## SrPdBN [P4/nmm]
r2SCAN meta-GGA results
bulk/shear modulus ratio: 1.92
longitudinal elastic wave velocity (vl): 5.51 km s⁻¹
sound velocity vT (shear mode): 3.05 km s⁻¹
Debye sound velocity vD: 3.40 km s⁻¹
θD: 412 K
amorphous limit of the lattice thermal conductivity: 1.1 W/(m K)

## Sr2MgBiSb [Cmc2_1]
r2SCAN+rVV10 results
bulk/shear modulus ratio: 1.62
longitudinal elastic wave velocity (vl): 3.40 km s⁻¹
sound velocity vT (shear mode): 1.98 km s⁻¹
Debye sound velocity vD: 2.19 km s⁻¹
θD: 201 K
amorphous limit of the lattice thermal conductivity: 0.39 W/(m K)